Task: estimate the r2SCAN result for a random alloy of La2Cu0.5Pd0.5O4 (space group I4/mmm).
Answer: mixing energy -6.0 meV atom⁻¹, interaction parameter of mixing Ω_mix -0.167 eV per shared site, net spin magnetization 0.00 μ_B/atom, volumetric mass density 6.89 g/cm^3 and relative volume deviation from Vegard's law 0.6 %